Calculated properties

| crystal | symmetry | system | theory | remark | result |
|---|---|---|---|---|---|
| C₆H₆AgNO₃S | P2₁/c | H vacancy (V_H), position 4e, fractional coordinates 0.13, -0.01, 0.61, with the crystal's decomposition phases as atomic reservoirs | r2SCAN+rVV10 with HSE06 band edges | further charges may be stable | formation energy with Fermi level at valence band top (charge 0) 1.07 eV; formation energy with Fermi level at valence band top (charge -1) 3.46 eV |
| tetradymite (Bi2Te2S) | R-3m | Ce on Bi's site, in the growth that favours it most | r2SCAN+rVV10 with HSE06 band edges | further charges may be stable | formation energy with Fermi level at valence band top (charge +1) 0.84 eV; formation energy with Fermi level at valence band top (charge 0) 0.96 eV |
| Zn4Se3S | R3m | interstitial S, in the growth that favours it most | r2SCAN with HSE06 band edges | - | formation energy with Fermi level at valence band top (charge +2) 2.33 eV; formation energy with Fermi level at valence band top (charge +1) 1.82 eV; formation energy with Fermi level at valence band top (charge 0) 2.12 eV; formation energy with Fermi level at valence band top (charge -1) 5.01 eV; formation energy with Fermi level at valence band top (charge -2) 6.71 eV |
| m-HfO₂ | - | Si in an interstitial position (Siᵢ), at the defect's most favorable μ limit | r2SCAN with HSE06 band edges | further charges may be stable | formation energy with Fermi level at valence band top (charge +4) -9.70 eV; formation energy with Fermi level at valence band top (charge +3) -5.84 eV; formation energy with Fermi level at valence band top (charge +2) -3.33 eV; formation energy with Fermi level at valence band top (charge 0) 5.77 eV |
| ordoñezite (ZnSb₂O₆) | - | Zn interstitial (Znᵢ), at the defect's most favorable μ limit | r2SCAN with HSE06 band edges | further charges may be stable | formation energy with Fermi level at valence band top (charge +2) -3.22 eV; formation energy with Fermi level at valence band top (charge 0) 2.18 eV |
| AlHg₂CuS₄ | I4̄ | Al vacancy (V_Al), at the defect's most favorable μ limit | r2SCAN with HSE06 band edges | - | formation energy with Fermi level at valence band top (charge +1) 1.45 eV; formation energy with Fermi level at valence band top (charge -3) 4.51 eV |
| orthorhombic BiSbSe₃ | - | Bi vacancy (V_Bi), at the defect's most favorable μ limit | r2SCAN+rVV10 with HSE06 band edges | further charges may be stable | formation energy with Fermi level at valence band top (charge +1) 0.36 eV; formation energy with Fermi level at valence band top (charge 0) 1.54 eV; formation energy with Fermi level at valence band top (charge -1) 1.78 eV; formation energy with Fermi level at valence band top (charge -2) 2.76 eV; formation energy with Fermi level at valence band top (charge -3) 3.04 eV |
| MgZn7O8 | Cm | interstitial Zn, in the growth that favours it most | r2SCAN with HSE06 band edges | further charges may be stable | formation energy with Fermi level at valence band top (charge +2) -1.72 eV; formation energy with Fermi level at valence band top (charge 0) 3.69 eV |
| Na14Mg2Te9 | P-3 | interstitial H, in the growth that favours it most | r2SCAN+rVV10 with HSE06 band edges | - | formation energy with Fermi level at valence band top (charge +1) 0.47 eV; formation energy with Fermi level at valence band top (charge 0) 2.40 eV; formation energy with Fermi level at valence band top (charge -1) 3.83 eV |
| Ba4PtTi2O10 | Cmce | Pt vacancy, in the growth that favours it most | r2SCAN with HSE06 band edges | further charges may be stable | formation energy with Fermi level at valence band top (charge +2) 3.33 eV; formation energy with Fermi level at valence band top (charge +1) 3.98 eV; formation energy with Fermi level at valence band top (charge 0) 4.50 eV; formation energy with Fermi level at valence band top (charge -2) 6.38 eV; formation energy with Fermi level at valence band top (charge -3) 7.21 eV; formation energy with Fermi level at valence band top (charge -4) 8.23 eV |
| Li₃SbO₄ | P2/c | Li interstitial (Liᵢ), at the defect's most favorable μ limit | r2SCAN with HSE06 band edges | - | formation energy with Fermi level at valence band top (charge +1) -2.51 eV |
| beta-VAgO₃ | Cm | Ti substitutional on vanadium (Ti_V), lattice site 2a (0.42 0 0.64), host decomposition products as atomic reservoirs | r2SCAN with HSE06 band edges | - | formation energy with Fermi level at valence band top (charge +1) 1.52 eV; formation energy with Fermi level at valence band top (charge -1) 2.23 eV |
| HfScCuS₄ | Imma | S vacancy (V_S), 8i, frac. coords. 0.24 0.25 0.01, growth conditions minimizing the defect's E_form | r2SCAN with HSE06 band edges | further charges may be stable | formation energy with Fermi level at valence band top (charge +2) 0.39 eV; formation energy with Fermi level at valence band top (charge +1) 1.26 eV; formation energy with Fermi level at valence band top (charge 0) 2.16 eV |
| CdHgTe₂ | Pmn2₁ | In substitutional on Cd (In_Cd), at the defect's most favorable μ limit | r2SCAN+rVV10 with HSE06 band edges | - | formation energy with Fermi level at valence band top (charge +1) -0.43 eV; formation energy with Fermi level at valence band top (charge 0) 0.28 eV |